Calculated properties

At the LDA level, cubic Sr2Pb in Fm-3m shows a cell volume of 486.6 Å³, a number of formula units Z of 4 and a volume per atom of 40.55 Å³.